Simulation summary

Task: estimate the PBEsol, harmonic, at constant volume result for La4Bi3 [I-43d].
Answer: constant-volume heat capacity at 298 K (PBEsol, harmonic approximation) 172.2 J/(mol K)